ZrMn₃B₂ in P6/mmm / r2SCAN meta-GGA / colour CIELAB (L*): 76 / colour CIELAB (a*): 0.00 / colour CIELAB (b*): 2 / colour CIELAB (C*): 2